Simulation summary

I41md NbP(001) on Pbcn BiVO4(010) by r2SCAN+rVV10 => closest atomic contact across the interface 2.07 Å
SnSiSe<sub>4</sub> (space group I-4) by AFQMC => cohesive energy per atom 3.551 eV atom⁻¹
RuW<sub>7</sub>S<sub>16</sub> (space group Amm2) by rev-vdW-DF2 => computed band gap 0.26 eV
Ca<sub>3</sub>Mg<sub>2</sub>Pd<sub>4</sub> (space group C2/m) by r²SCAN => interband part of Im ε(ω) at a photon energy of 0.5 eV 69, interband part of Im ε(ω) at a photon energy of 0.75 eV 35, interband part of Im ε(ω) at a photon energy of 1 eV 19, interband part of Im ε(ω) at a photon energy of 1.25 eV 12, interband part of Im ε(ω) at a photon energy of 1.5 eV 9.2, interband part of Im ε(ω) at a photon energy of 2 eV 8.3
SrPuGe (space group P4/nmm) by r²SCAN => net magnetization 2.00 μ_B/atom
AgMn<sub>3</sub>(CO<sub>3</sub>)<sub>4</sub> (space group R32) by r2SCAN+U => mean Bader basin volume V<sub>Bader</sub> of Ag 17.8 Å3, mean Bader basin volume V<sub>Bader</sub> of Mn 9.5 Å3, mean Bader basin volume V<sub>Bader</sub> of C 3.0 Å3, mean Bader basin volume V<sub>Bader</sub> of O 13.2 Å3
podlesnoite (BaCa<sub>2</sub>(CO<sub>3</sub>)<sub>2</sub>F<sub>2</sub>), H interstitial defect (H<sub>i</sub>), Δμ at the growth limit of lowest defect ΔH<sub>f</sub> by r2SCAN with HSE06 band edges => energy of formation for net charge +1 with the electron chemical potential at the VBM -1.41 eV, energy of formation for net charge -1 with the electron chemical potential at the VBM 6.12 eV
La<sub>2</sub>NiCu<sub>3</sub>Sn<sub>4</sub> (space group P-4m2) by r²SCAN => ρ<sub>calc</sub> 7.84 g/cc
wurtzite beryllium sulfide by r²SCAN => single-axis rms displacement u<sub>rms</sub> (Be, 298 K) 0.084 Å, single-axis rms displacement u<sub>rms</sub> (S, 298 K) 0.070 Å
amorphous Lu<sub>0.6</sub>Si<sub>0.4</sub>O<sub>1.7</sub>/4H-SiC heterojunction by r²SCAN (remark: a learned potential made the glass) => mass density of the insulator 6.482 g/cc, relative permittivity of the insulating film at optical frequencies 3.036
Ag<sub>3</sub>TiSe<sub>4</sub> (space group P-43m) by r2SCAN+rVV10 => interband part of Im ε(ω) at a photon energy of 0.5 eV 4.3, interband part of Im ε(ω) at a photon energy of 0.75 eV 0.48, interband part of Im ε(ω) at a photon energy of 1 eV 0.00, interband part of Im ε(ω) at a photon energy of 1.25 eV 1.6, interband part of Im ε(ω) at a photon energy of 1.5 eV 2.6, interband part of Im ε(ω) at a photon energy of 2 eV 0.26
Ca<sub>4</sub>Au<sub>3</sub>Bi (space group I4/mmm) by r²SCAN => electron occupation of the 5d subshell per gold atom 9.9, Au 5d-band center vs. E<sub>F</sub> (occupied states) -4.54 eV, electron occupation of the 6s subshell per bismuth atom 1.8, Bi 6s-band center vs. E<sub>F</sub> (occupied states) -11.09 eV, electron occupation of the 6p subshell per bismuth atom 4.7, Bi 6p-band center vs. E<sub>F</sub> (occupied states) -2.33 eV
LaAuCuGa<sub>2</sub> (space group P4/nmm), +1% isotropic strain within the (001) plane by PBEsol+D3(BJ) => computed band gap 0.00 eV
K<sub>2</sub>MnGeBr<sub>6</sub> (space group R-3) by HSE => computed band gap 3.17 eV
germanium diphosphide (space group Pbam), P-site O (O<sub>P</sub>), site multiplicity 4, Wyckoff letter h, frac. coords 0.05 0.9 0.5 by r2SCAN+rVV10 with HSE06 band edges (remark: further charges may be stable) => PL band width W(300 K) for hole capture by the -1 state 0.27 eV
In<sub>2</sub>Te<sub>2</sub>Se (space group Cc) by r2SCAN+rVV10 => κ<sub>ph</sub>,a (300 K, r2SCAN BTE) 2.07 W m-1 K-1, κ<sub>lat</sub>,b (300 K, BTE, r2SCAN) 1.33 W m-1 K-1, κ<sub>L</sub> along c at 300 K (r2SCAN-BTE) 2.08 W m-1 K-1, Λ<sub>50</sub> at 300 K (phonon BTE, r2SCAN) 46.1 nm, directionally averaged lattice thermal conductivity κ<sub>l</sub> at 300 K for a monoisotopic composition (Peierls–Boltzmann equation, r2SCAN) 1.79 W m-1 K-1, τ<sub>4ph</sub>⁻¹/τ<sub>tot</sub>⁻¹ for heat-carrying modes (r2SCAN-BTE, T = 300 K) 20.7 %
amorphous Ta<sub>0.67</sub>Ba<sub>0.33</sub>O<sub>2</sub> by r2SCAN+rVV10 (remark: a learned potential made the glass; this method failed its lab check; its conductivities tend to be low) => Allen–Feldman thermal conductivity κ<sub>AF</sub> at T = 100 K 0.293 W m-1 K-1, Allen–Feldman thermal conductivity κ<sub>AF</sub> at T = 150 K 0.370 W m-1 K-1, Allen–Feldman thermal conductivity κ<sub>AF</sub> at T = 200 K 0.426 W m-1 K-1, Allen–Feldman thermal conductivity κ<sub>AF</sub> at T = 250 K 0.468 W m-1 K-1, Allen–Feldman thermal conductivity κ<sub>AF</sub> at T = 400 K 0.539 W m-1 K-1, Allen–Feldman thermal conductivity κ<sub>AF</sub> at T = 500 K 0.562 W m-1 K-1
FeAu<sub>5</sub> (space group C2/m) by r²SCAN => mean Bader basin volume V<sub>Bader</sub> of Fe 11.2 Å3, mean Bader basin volume V<sub>Bader</sub> of Au 18.1 Å3
La<sub>4</sub>MnGa<sub>12</sub> (space group Im-3m) by r²SCAN => La 5d PDOS at E<sub>F</sub> (states/eV/La atom) 0.47, La 4f PDOS at E<sub>F</sub> (states/eV/La atom) 0.098, Mn 3d PDOS at E<sub>F</sub> (states/eV/Mn atom) 0.64, Ga 4s PDOS at E<sub>F</sub> (states/eV/Ga atom) 0.053, Ga 4p PDOS at E<sub>F</sub> (states/eV/Ga atom) 0.26
TmCu3S3 (space group R-3) by r2SCAN shifted to the HSE06 gap => ordinary refractive index at 589 nm 3.01, refractive index at 589 nm for light polarized along c 3.19
MgZn<sub>2</sub>WO<sub>6</sub> (space group R3) by r²SCAN => static dielectric constant ε<sub>0</sub> 23.1
Mg3Pd3Zn2 (space group R3m) by r2SCAN+rVV10 => elastic shear modulus 25 GPa, Young's modulus of elasticity 68 GPa
MnIrCoSn (space group F-43m) by SOGGA11 => formation energy from the elements -0.25 eV atom⁻¹
Mn<sub>3</sub>Ta<sub>2</sub>O<sub>8</sub> (space group I4<sub>1</sub>/a) by HSEsol (remark: in its own antiferromagnetic order) => net magnetization 0.00 μ_B/atom